Computed values

At the r²SCAN + spin-orbit coupling level, n-type carriers in Cl$_3$H$_3$NSc in P$\bar{1}$, no. 2 (remark: The electrons are so heavy that they may hop rather than move in bands, which the calculation assumes) shows a Seebeck coefficient at 300 K and a carrier concentration of 1e+18 cm⁻³ of -712 μV/K, a Seebeck coefficient at 300 K and a carrier concentration of 1e+19 cm⁻³ of -514 μV/K, a Seebeck coefficient at 300 K and a carrier concentration of 1e+20 cm⁻³ of -316 μV/K and a Seebeck coefficient at 300 K and a carrier concentration of 1e+21 cm⁻³ of -122 μV/K.
At the r²SCAN + spin-orbit coupling level, electrons in Ag5AuF6 in C2/m (remark: The undoped crystal's own electrons and holes change the coefficient by 10 μV/K or more up to 10¹⁸ per cm³ at 600 K and up to 10¹⁹ at 900 K, and the second set's often at heavier doping and lower temperature too. Those values hang on the gap, and on giving electrons and holes the same relaxation time. r2SCAN usually makes a gap too narrow. HSE06 gives these bands a gap of 1.76 eV) shows a Seebeck coefficient at 300 K and a carrier concentration of 1e+18 cm⁻³ of -541 μV/K, a Seebeck coefficient at 300 K and a carrier concentration of 1e+19 cm⁻³ of -344 μV/K, a Seebeck coefficient at 300 K and a carrier concentration of 1e+20 cm⁻³ of -157 μV/K and a Seebeck coefficient at 300 K and a carrier concentration of 1e+21 cm⁻³ of -35 μV/K.
At the HSE06 + spin-orbit coupling level, positive charge carriers (holes) in Ba$_4$Bi$_2$O in I4mm, no. 107 shows a Seebeck coefficient at 300 K and a carrier concentration of 1e+18 cm⁻³ of 325 μV/K, a Seebeck coefficient at 300 K and a carrier concentration of 1e+19 cm⁻³ of 151 μV/K and a Seebeck coefficient at 300 K and a carrier concentration of 1e+20 cm⁻³ of 38 μV/K.
According to HSE06 + spin-orbit coupling, n-type carriers in CuLuO$_2$ in P6$_3$/mmc, no. 194 has a Seebeck coefficient at 300 K and a carrier concentration of 1e+18 cm⁻³ of -461 μV/K, a Seebeck coefficient at 300 K and a carrier concentration of 1e+19 cm⁻³ of -269 μV/K, a Seebeck coefficient at 300 K and a carrier concentration of 1e+20 cm⁻³ of -131 μV/K and a Seebeck coefficient at 300 K and a carrier concentration of 1e+21 cm⁻³ of -61 μV/K.
According to r²SCAN + spin-orbit coupling, holes in MgSO4·H2O in C2/c (remark: The holes are so heavy that they may hop rather than move in bands, which the calculation assumes) has a Seebeck coefficient at 300 K and a carrier concentration of 1e+18 cm⁻³ of 724 μV/K, a Seebeck coefficient at 300 K and a carrier concentration of 1e+19 cm⁻³ of 526 μV/K, a Seebeck coefficient at 300 K and a carrier concentration of 1e+20 cm⁻³ of 331 μV/K and a Seebeck coefficient at 300 K and a carrier concentration of 1e+21 cm⁻³ of 159 μV/K.
At the r²SCAN + spin-orbit coupling level, electrons in YAsSe in Pnma (remark: The undoped crystal's own electrons and holes change the coefficient by 10 μV/K or more up to 10¹⁹ per cm³ at 300 K, up to 10¹⁹ at 600 K and up to 10²⁰ at 900 K, and the second set's often at heavier doping and lower temperature too. Those values hang on the gap, and on giving electrons and holes the same relaxation time. r2SCAN usually makes a gap too narrow) shows a Seebeck coefficient at 300 K and a carrier concentration of 1e+18 cm⁻³ of -133 μV/K and a Seebeck coefficient at 300 K and a carrier concentration of 1e+19 cm⁻³ of -207 μV/K.
According to r²SCAN + spin-orbit coupling, positive charge carriers (holes) in As$_2$Ge$_2$Se$_5$ in P$\bar{3}$m1, no. 164 (remark: The undoped crystal's own electrons and holes change the coefficient by 10 μV/K or more up to 10¹⁹ per cm³ at 600 K and up to 10¹⁹ at 900 K, and the second set's often at heavier doping and lower temperature too. Those values hang on the gap, and on giving electrons and holes the same relaxation time. r2SCAN usually makes a gap too narrow. HSE06 gives these bands a gap of 0.70 eV) has a Seebeck coefficient at 300 K and a carrier concentration of 1e+18 cm⁻³ of 556 μV/K, a Seebeck coefficient at 300 K and a carrier concentration of 1e+19 cm⁻³ of 360 μV/K, a Seebeck coefficient at 300 K and a carrier concentration of 1e+20 cm⁻³ of 182 μV/K and a Seebeck coefficient at 300 K and a carrier concentration of 1e+21 cm⁻³ of 58 μV/K.
According to r²SCAN + spin-orbit coupling, n-type carriers in 3R-CCl$_2$Lu$_2$ (remark: The undoped crystal's own electrons and holes change the coefficient by 10 μV/K or more up to 10¹⁸ per cm³ at 900 K, and the second set's often at heavier doping and lower temperature too. Those values hang on the gap, and on giving electrons and holes the same relaxation time. r2SCAN usually makes a gap too narrow. HSE06 gives these bands a gap of 1.68 eV) has a Seebeck coefficient at 300 K and a carrier concentration of 1e+18 cm⁻³ of -604 μV/K, a Seebeck coefficient at 300 K and a carrier concentration of 1e+19 cm⁻³ of -406 μV/K, a Seebeck coefficient at 300 K and a carrier concentration of 1e+20 cm⁻³ of -209 μV/K and a Seebeck coefficient at 300 K and a carrier concentration of 1e+21 cm⁻³ of -44 μV/K.
At the HSE06 + spin-orbit coupling level, positive charge carriers (holes) in ordered InSb$_{0.5}$P$_{0.5}$ in I$\bar{4}$2d, no. 122 shows a Seebeck coefficient at 300 K and a carrier concentration of 1e+18 cm⁻³ of 386 μV/K, a Seebeck coefficient at 300 K and a carrier concentration of 1e+19 cm⁻³ of 216 μV/K, a Seebeck coefficient at 300 K and a carrier concentration of 1e+20 cm⁻³ of 96 μV/K and a Seebeck coefficient at 300 K and a carrier concentration of 1e+21 cm⁻³ of 34 μV/K.
At the r²SCAN + spin-orbit coupling level, n-type carriers in Al$_2$BaSi$_2$ in Pnma, no. 62 (remark: The undoped crystal's own electrons and holes change the coefficient by 10 μV/K or more up to 10²⁰ per cm³ at 300 K, up to 10²⁰ at 600 K and up to 10²⁰ at 900 K, and the second set's often at heavier doping and lower temperature too. Those values, of which some even have their sign reversed, hang on the overlap, and on giving electrons and holes the same relaxation time. r2SCAN can close a real gap. HSE06 gives these bands no gap) shows a Seebeck coefficient at 300 K and a carrier concentration of 1e+18 cm⁻³ of 4 μV/K, a Seebeck coefficient at 300 K and a carrier concentration of 1e+19 cm⁻³ of 3 μV/K, a Seebeck coefficient at 300 K and a carrier concentration of 1e+20 cm⁻³ of -10 μV/K and a Seebeck coefficient at 300 K and a carrier concentration of 1e+21 cm⁻³ of -15 μV/K.
At the HSE06 + spin-orbit coupling level, positive charge carriers (holes) in C$_3$Ca$_3$IrN$_3$ in P6$_3$/m, no. 176 shows a Seebeck coefficient at 300 K and a carrier concentration of 1e+18 cm⁻³ of 761 μV/K, a Seebeck coefficient at 300 K and a carrier concentration of 1e+19 cm⁻³ of 562 μV/K, a Seebeck coefficient at 300 K and a carrier concentration of 1e+20 cm⁻³ of 364 μV/K and a Seebeck coefficient at 300 K and a carrier concentration of 1e+21 cm⁻³ of 164 μV/K.
At the r²SCAN + spin-orbit coupling level, positive charge carriers (holes) in high-barium disilicate (remark: The holes are so heavy that they may hop rather than move in bands, which the calculation assumes) shows a Seebeck coefficient at 300 K and a carrier concentration of 1e+18 cm⁻³ of 675 μV/K, a Seebeck coefficient at 300 K and a carrier concentration of 1e+19 cm⁻³ of 477 μV/K and a Seebeck coefficient at 300 K and a carrier concentration of 1e+20 cm⁻³ of 281 μV/K.
At the r²SCAN + spin-orbit coupling level, n-type carriers in AlGaSrTe$_4$ in P4/nbm, no. 125 shows a Seebeck coefficient at 300 K and a carrier concentration of 1e+18 cm⁻³ of -324 μV/K, a Seebeck coefficient at 300 K and a carrier concentration of 1e+19 cm⁻³ of -144 μV/K and a Seebeck coefficient at 300 K and a carrier concentration of 1e+20 cm⁻³ of -39 μV/K.
According to r²SCAN + spin-orbit coupling, electrons in Sb2Se2S in R3m (remark: The undoped crystal's own electrons and holes change the coefficient by 10 μV/K or more up to 10¹⁸ per cm³ at 600 K and up to 10¹⁹ at 900 K, and the second set's often at heavier doping and lower temperature too. Those values hang on the gap, and on giving electrons and holes the same relaxation time. r2SCAN usually makes a gap too narrow. HSE06 gives these bands a gap of 0.55 eV) has a Seebeck coefficient at 300 K and a carrier concentration of 1e+18 cm⁻³ of -347 μV/K, a Seebeck coefficient at 300 K and a carrier concentration of 1e+19 cm⁻³ of -166 μV/K and a Seebeck coefficient at 300 K and a carrier concentration of 1e+20 cm⁻³ of -60 μV/K.
At the HSE06 + spin-orbit coupling level, electrons in Ba2YAg5S6 in C2/m shows a Seebeck coefficient at 300 K and a carrier concentration of 1e+18 cm⁻³ of -432 μV/K, a Seebeck coefficient at 300 K and a carrier concentration of 1e+19 cm⁻³ of -241 μV/K and a Seebeck coefficient at 300 K and a carrier concentration of 1e+20 cm⁻³ of -92 μV/K.
According to r²SCAN + spin-orbit coupling, n-type carriers in beta-mercury(II) sulfide (remark: The undoped crystal's own electrons and holes change the coefficient by 10 μV/K or more up to 10¹⁸ per cm³ at 300 K, up to 10¹⁹ at 600 K and up to 10¹⁹ at 900 K, and the second set's often at heavier doping and lower temperature too. Those values hang on the gap, and on giving electrons and holes the same relaxation time. r2SCAN usually makes a gap too narrow. HSE06 gives these bands a gap of 0.37 eV) has a Seebeck coefficient at 300 K and a carrier concentration of 1e+18 cm⁻³ of -86 μV/K and a Seebeck coefficient at 300 K and a carrier concentration of 1e+19 cm⁻³ of -51 μV/K.